Calculated properties

When Ba4TiAs4 [P-43n] is calculated with r2SCAN+SOC, the valence spin splitting is 3 meV and the conduction spin splitting is 0.00 meV.